{"compound": "C₃H₇NO₂Se", "space_group": "P2₁2₁2₁", "method": "rVV10", "unit cell volume (56 atoms) [Å³]": 544.8}